Task: estimate the HSE06 result for MnSe [Fm-3m, #225] (remark: not the ground state).
Answer: total spin moment per formula unit 4.98 μB

Task: estimate the r2SCAN result for Mg3In5 [I4/mmm].
Answer: total spin moment per formula unit 0.00 μB

Task: estimate the r2SCAN result for BaPbF<sub>4</sub> [R-3m, #166].
Answer: total spin moment per formula unit 0.00 μB

Q: What does PBEsol give for Ni<sub>3</sub>Fe [Pmmn, #59]?
A: The total spin moment per formula unit is 4.48 μB.